## LaCsS2 (space group R-3m)
r²SCAN+rVV10 and r²SCAN results
Fröhlich polaron constant α of conduction electrons: 2.26
electron-polaron binding energy E_b: 75 meV
polaron effective mass m*_p (electron): 0.93 m₀
average LO phonon energy: 32 meV

## La2GeI2 (space group P-3m1)
r²SCAN+rVV10 and r²SCAN results
Fröhlich polaron constant α of conduction electrons: 0.974
electron-polaron binding energy E_b: 20 meV
polaron effective mass m*_p (electron): 0.46 m₀
average LO phonon energy: 20 meV

## GaNa3B4O9 (space group P21/m)
r2SCAN results
Fröhlich polaron constant α of conduction electrons: 2.75
electron-polaron binding energy E_b: 189 meV
polaron effective mass m*_p (electron): 1.0 m₀
hole Fröhlich parameter α_h: 9.48
average LO phonon energy: 66 meV

## HfB2O5 (space group P21/c)
r2SCAN results
Fröhlich polaron constant α of conduction electrons: 3.68
electron-polaron binding energy E_b: 332 meV
hole Fröhlich parameter α_h: 4.94
E_bind of the hole polaron: 453 meV
average LO phonon energy: 86 meV

## PdK2C2 (space group P-3m1)
r2SCAN results
Fröhlich polaron constant α of conduction electrons: 2.04
electron-polaron binding energy E_b: 35 meV
polaron effective mass m*_p (electron): 0.63 m₀
hole Fröhlich parameter α_h: 4.30
E_bind of the hole polaron: 86 meV
average LO phonon energy: 16 meV

## NdBO3 (space group Pnma)
r2SCAN results
Fröhlich polaron constant α of conduction electrons: 4.57
electron-polaron binding energy E_b: 279 meV
hole Fröhlich parameter α_h: 4.26
E_bind of the hole polaron: 252 meV
average LO phonon energy: 57 meV

## Cu2BaGeS4 (space group P3121)
r2SCAN results
Fröhlich polaron constant α of conduction electrons: 0.481
electron-polaron binding energy E_b: 14 meV
polaron effective mass m*_p (electron): 0.24 m₀
average LO phonon energy: 29 meV

## Al2Si4O12 (space group P-1)
r²SCAN+rVV10 and r²SCAN results
Fröhlich polaron constant α of conduction electrons: 6.71
hole Fröhlich parameter α_h: 16.9
average LO phonon energy: 96 meV